Calculated properties

formula	symmetry	functional	result
Zn2B2SiO7	P-42_1m	SevenNet-0 (machine-learned potential)	conventional cell volume 224.6 Å³; number of formula units Z 2; volume per atom 9.359 Å³
CsBi2F7	Cmmm	optB88-vdW	conventional cell volume (Z = 2) 404.0 Å³
KCaAs	P-6m2	HSEsol	conventional cell volume 107.4 Å³; number of atoms in the cell 3; volume per atom 35.81 Å³
CaZr2TeO8	Cmmm	HISS	conventional cell volume 301.6 Å³; number of formula units Z 2; volume per atom 12.57 Å³
AuTaO3	R3c	r2SCAN+rVV10	conventional cell volume (hexagonal axes, Z = 6) 362.4 Å³
beta-silicon nitride	P6_3/m	GFN1-xTB (tight binding)	conventional cell volume 158.6 Å³; number of atoms in the cell 14; volume per atom 11.33 Å³
Ti2TaNbW4	P2/m	PBEsol	conventional cell volume 128.6 Å³; number of formula units Z 1
BAl3Sb2As2	Cmm2	PET-OMat-S (machine-learned potential)	conventional cell volume (16 atoms) 383.0 Å³
AgIrS2	R-3m	r2SCANh	conventional cell volume (hexagonal axes) 468.7 Å³; number of formula units Z 6
Ba3SiO	Imma	PET-OMAD-S (machine-learned potential)	conventional cell volume (20 atoms) 594.7 Å³
Au	I4/mmm	TPSS	conventional cell volume (2 atoms) 35.21 Å³; volume per atom 17.60 Å³
CeB4	P4/mbm	optB86b-vdW	conventional cell volume 209.2 Å³; number of atoms in the cell 20; volume per atom 10.46 Å³
Hf5Ru6Ga	Immm	r2SCAN	conventional cell volume (Z = 2) 391.0 Å³
Li4CdGa2	R-3m	r2SCAN	conventional cell volume (hexagonal axes) 331.2 Å³; number of atoms in the cell 21
Y7Sc4AlN12	Cm	HSEsol	conventional cell volume 616.8 Å³; number of formula units Z 2; volume per atom 12.85 Å³
Ti2V2Au6N3	R-3m	r2SCAN	conventional cell volume (hexagonal axes) 528.1 Å³; number of atoms in the cell 39
Pd4SiGe3	Pm	r2SCAN	conventional cell volume 126.6 Å³; number of formula units Z 1; volume per atom 15.82 Å³
Co10NiCu	P3m1	MACE-MPA-0 (machine-learned potential)	conventional cell volume 131.7 Å³; number of formula units Z 1
Al6P2As3Sb	Pmm2	PBEsol	conventional cell volume 275.2 Å³; number of formula units Z 1
Al2TiTe5	P6_3/mmc	r2SCAN+rVV10	conventional cell volume (16 atoms) 437.1 Å³; volume per atom 27.32 Å³
BaRuPF	P4/nmm	r2SCAN	conventional cell volume 156.1 Å³; number of formula units Z 2; volume per atom 19.51 Å³
NaTa3O8	Pmmn	SevenNet-l3i5 (machine-learned potential)	conventional cell volume (24 atoms) 354.7 Å³
YGaPbSi	P4/mmm	SevenNet-l3i5 (machine-learned potential)	conventional cell volume (Z = 2) 186.0 Å³; volume per atom 23.24 Å³
Ba2CuO2F2	I4/mmm	optB86b-vdW+U	conventional cell volume 221.8 Å³; number of formula units Z 2